compound, symmetry, functional, TASK-calculated energy separation between the lowest direct gap and the fundamental gap [eV]
ordered Cd₀.₅Zn₀.₅Se₀.₅S₀.₅, No. 160, TASK, 0.00